Computed values

r²SCAN run on tungsten(II) oxide (WO) (Pm-3m) finished: cell volume = 69.78 Å³, number of formula units Z = 3
PBEsol run on cobalt gallate (CoGa2O4) (Fd-3m) (remark: not the ground state) finished: cell volume V = 578.4 Å³, number of formula units Z = 8
r²SCAN run on cobalt monophosphide (CoP) (I41md) finished: cell volume V = 93.27 Å³, number of atoms in the cell = 8
HSE06 run on AgHg2GaS2Se2 (Cm) finished: unit cell volume (Z = 2) = 410.5 Å³
PBEsol run on LaTiSi2 (Pmn21) finished: cell volume (Z = 2) = 153.5 Å³
PBEsol run on B3NPAs (P3m1) finished: unit cell volume (6 atoms) = 62.37 Å³
r²SCAN run on Sc2NiPt3Ga2 (P3m1) finished: volume of the conventional unit cell = 131.3 Å³, number of formula units Z = 1, volume per atom = 16.41 Å³
PBEsol run on SiCP2 (P2/m) finished: volume of the conventional unit cell (8 atoms) = 107.7 Å³
r²SCAN+SOC run on TaTi3Si4 (Pm) finished: unit-cell volume (Z = 1) = 118.3 Å³
PBE+D3(BJ) run on WMoS4 (P-6m2) finished: cell volume V = 104.0 Å³, number of formula units Z = 1
GFN1-xTB (tight binding) run on GeSi11 (Cm) finished: unit-cell volume = 532.9 Å³, number of atoms in the cell = 24
HSE06 run on Ir2ZnSi (P4/mmm) finished: cell volume (Z = 1) = 53.23 Å³
rev-vdW-DF2 run on Pd2RhSe4 (R-3m) finished: unit cell volume (hexagonal axes, Z = 3) = 407.4 Å³
r²SCAN+rVV10 run on BaCaTi2O6 (Amm2) finished: unit cell volume = 248.6 Å³, number of formula units Z = 2
PET-OMAD-S (machine-learned potential) run on Ba2CuZnSn2 (P-6m2) finished: unit cell volume = 179.5 Å³, number of formula units Z = 1, volume per atom = 29.91 Å³
PBEsol run on Ta4Zr2C3 (P3m1) finished: conventional cell volume = 130.2 Å³, number of formula units Z = 1, volume per atom = 14.46 Å³
r²SCAN run on Ti5P3 (Pnma) finished: unit cell volume (Z = 4) = 469.1 Å³
r²SCAN run on C15 LaOs2 (Fd-3m) finished: cell volume V (24 atoms) = 460.8 Å³
PBEsol run on Mn2CoAuAl4 (Pmmm) finished: unit cell volume = 104.7 Å³, number of formula units Z = 1
vdW-DF-C09 run on CdCl2-type cobalt dichloride finished: conventional cell volume (hexagonal axes) = 165.6 Å³, number of formula units Z = 3
SevenNet-0 (machine-learned potential) run on FePt4PdAs (P4/mmm) finished: conventional cell volume = 110.6 Å³, number of formula units Z = 1, volume per atom = 15.80 Å³
PW91 run on TiVCN (R3m) finished: volume of the unit cell (hexagonal axes) = 113.0 Å³, number of formula units Z = 3
PET-MAD-S 1.6 (machine-learned potential) run on wurtzite beryllium monosulfide (P63mc) finished: cell volume = 57.88 Å³, number of atoms in the cell = 4, volume per atom = 14.47 Å³
r²SCAN run on LuCoSn (Pnma) finished: conventional cell volume (Z = 4) = 238.1 Å³